Sr2SbCl (No. 141) by r2SCAN+rVV10 → stiffness matrix element C11 85.0 GPa, stiffness matrix element C12 11.1 GPa, stiffness matrix element C13 10.6 GPa, stiffness matrix element C33 48.0 GPa, stiffness matrix element C44 14.1 GPa, stiffness matrix element C66 15.6 GPa
BaMo2TeO9 (No. 4) by r2SCAN → stiffness matrix element C44 35.0 GPa, stiffness matrix element C55 27.5 GPa, stiffness matrix element C66 25.9 GPa, stiffness matrix element C15 0.3 GPa, stiffness matrix element C25 3.7 GPa, stiffness matrix element C35 -1.8 GPa
Ca5LaIn6 (No. 65) by r2SCAN → stiffness matrix element C44 38.5 GPa, stiffness matrix element C55 39.6 GPa, stiffness matrix element C66 8.6 GPa
ZrTiFe (No. 74) by r2SCAN → stiffness matrix element C11 214 GPa, stiffness matrix element C12 66.5 GPa, stiffness matrix element C13 62.2 GPa, stiffness matrix element C22 184 GPa, stiffness matrix element C23 97.1 GPa, stiffness matrix element C33 140 GPa
Pd6Pt2Sn (No. 12) by r2SCAN → stiffness matrix element C46 1.5 GPa
LuBiO3 (No. 15) by r2SCAN → stiffness matrix element C44 47.3 GPa, stiffness matrix element C55 56.0 GPa, stiffness matrix element C66 43.2 GPa, stiffness matrix element C15 4.7 GPa, stiffness matrix element C25 8.8 GPa, stiffness matrix element C35 -0.7 GPa
C30H28N2NiS4 (No. 2) by r2SCAN+rVV10 → stiffness matrix element C11 17.6 GPa, stiffness matrix element C12 9.9 GPa, stiffness matrix element C13 8.8 GPa, stiffness matrix element C22 17.9 GPa, stiffness matrix element C23 12.2 GPa, stiffness matrix element C33 17.4 GPa
ZnMnSiO5 (No. 2) by r2SCAN+U → stiffness matrix element C11 330 GPa, stiffness matrix element C12 106 GPa, stiffness matrix element C13 87.3 GPa, stiffness matrix element C22 248 GPa, stiffness matrix element C23 97.1 GPa, stiffness matrix element C33 237 GPa
Li2(UO2)3(P2O7)2 (No. 2) by r2SCAN → stiffness matrix element C44 25.5 GPa, stiffness matrix element C55 46.9 GPa, stiffness matrix element C66 24.6 GPa, stiffness matrix element C14 -1.0 GPa, stiffness matrix element C15 -0.4 GPa, stiffness matrix element C16 5.0 GPa
Y2Rh5Ga2Bi (No. 127) by r2SCAN → stiffness matrix element C11 211 GPa, stiffness matrix element C12 106 GPa, stiffness matrix element C13 107 GPa, stiffness matrix element C33 252 GPa, stiffness matrix element C44 56.0 GPa, stiffness matrix element C66 75.3 GPa
Ca2SnBi5 (No. 65) by r2SCAN+rVV10 → stiffness matrix element C44 15.9 GPa, stiffness matrix element C55 16.1 GPa, stiffness matrix element C66 17.8 GPa
C9H25NOPbSi2 (No. 2) by r2SCAN+rVV10 → stiffness matrix element C24 1.5 GPa, stiffness matrix element C25 0.4 GPa, stiffness matrix element C26 -0.5 GPa, stiffness matrix element C34 3.1 GPa, stiffness matrix element C35 -0.2 GPa, stiffness matrix element C36 1.0 GPa
CaYPdAg (No. 216) by r2SCAN → stiffness matrix element C11 103 GPa, stiffness matrix element C12 50.8 GPa, stiffness matrix element C44 26.3 GPa
Ga5P3Te2S (No. 25) by r2SCAN → stiffness matrix element C44 40.1 GPa, stiffness matrix element C55 47.9 GPa, stiffness matrix element C66 19.5 GPa
PbTe (Cmcm) by r2SCAN+rVV10 → stiffness matrix element C44 12.2 GPa, stiffness matrix element C55 57.4 GPa, stiffness matrix element C66 -0.2 GPa
SrPt6B2 (No. 191) by r2SCAN → stiffness matrix element C11 258 GPa, stiffness matrix element C12 132 GPa, stiffness matrix element C13 97.8 GPa, stiffness matrix element C33 390 GPa, stiffness matrix element C44 21.7 GPa
NaVF4 (No. 14) by r2SCAN+U → stiffness matrix element C44 25.1 GPa, stiffness matrix element C55 18.0 GPa, stiffness matrix element C66 3.8 GPa, stiffness matrix element C15 9.4 GPa, stiffness matrix element C25 9.9 GPa, stiffness matrix element C35 -5.8 GPa
silver(I) tellurite (No. 14) by r2SCAN → stiffness matrix element C11 57.6 GPa, stiffness matrix element C12 37.0 GPa, stiffness matrix element C13 30.7 GPa, stiffness matrix element C22 43.1 GPa, stiffness matrix element C23 33.7 GPa, stiffness matrix element C33 44.6 GPa
C14H28Co3N6O20P4 (No. 2) by r2SCAN+rVV10 → stiffness matrix element C44 9.3 GPa, stiffness matrix element C55 11.7 GPa, stiffness matrix element C66 16.1 GPa, stiffness matrix element C14 0.7 GPa, stiffness matrix element C15 7.8 GPa, stiffness matrix element C16 -0.7 GPa
Sr6PdPt (No. 148) by r2SCAN → stiffness matrix element C15 -0.3 GPa
ScGa5Al (No. 123) by r2SCAN → stiffness matrix element C11 90.7 GPa, stiffness matrix element C12 49.8 GPa, stiffness matrix element C13 65.3 GPa, stiffness matrix element C33 104 GPa, stiffness matrix element C44 26.7 GPa, stiffness matrix element C66 0.1 GPa
YCoCuGe2 (No. 119) by r2SCAN → stiffness matrix element C11 193 GPa, stiffness matrix element C12 56.0 GPa, stiffness matrix element C13 82.5 GPa, stiffness matrix element C33 203 GPa, stiffness matrix element C44 78.1 GPa, stiffness matrix element C66 67.1 GPa
La6RuTe5 (No. 12) by r2SCAN+rVV10 → stiffness matrix element C11 88.8 GPa, stiffness matrix element C12 26.9 GPa, stiffness matrix element C13 37.8 GPa, stiffness matrix element C22 85.8 GPa, stiffness matrix element C23 34.7 GPa, stiffness matrix element C33 75.8 GPa
Hf2Ti2C3 (C2/m) by r2SCAN → stiffness matrix element C46 -4.6 GPa
GeAsSe (No. 12) by r2SCAN+rVV10 → stiffness matrix element C44 24.3 GPa, stiffness matrix element C55 17.8 GPa, stiffness matrix element C66 4.9 GPa, stiffness matrix element C15 3.3 GPa, stiffness matrix element C25 -3.7 GPa, stiffness matrix element C35 6.8 GPa
YSc3S4 (Cmmm) by r2SCAN → stiffness matrix element C11 176 GPa, stiffness matrix element C12 31.9 GPa, stiffness matrix element C13 104 GPa, stiffness matrix element C22 250 GPa, stiffness matrix element C23 32.0 GPa, stiffness matrix element C33 175 GPa
Y2SiO4(CO3) (No. 2) by r2SCAN → stiffness matrix element C24 -1.3 GPa, stiffness matrix element C25 -3.2 GPa, stiffness matrix element C26 12.0 GPa, stiffness matrix element C34 16.5 GPa, stiffness matrix element C35 5.6 GPa, stiffness matrix element C36 4.1 GPa
K2Be2Si3O9 (No. 14) by r2SCAN → stiffness matrix element C46 -1.3 GPa
DyFe6Ga6 (No. 71) by r2SCAN → stiffness matrix element C44 51.1 GPa, stiffness matrix element C55 76.9 GPa, stiffness matrix element C66 57.5 GPa
Sm3Ru2Ge4 (No. 12) by r2SCAN → stiffness matrix element C11 149 GPa, stiffness matrix element C12 88.1 GPa, stiffness matrix element C13 53.4 GPa, stiffness matrix element C22 182 GPa, stiffness matrix element C23 59.0 GPa, stiffness matrix element C33 215 GPa
Ga2SeS2 (Cc) by r2SCAN → stiffness matrix element C11 55.0 GPa, stiffness matrix element C12 23.4 GPa, stiffness matrix element C13 12.4 GPa, stiffness matrix element C22 75.1 GPa, stiffness matrix element C23 17.3 GPa, stiffness matrix element C33 106 GPa
wollastonite (CaSiO3) (P-1) by r2SCAN → stiffness matrix element C45 -0.3 GPa, stiffness matrix element C46 2.1 GPa, stiffness matrix element C56 0.3 GPa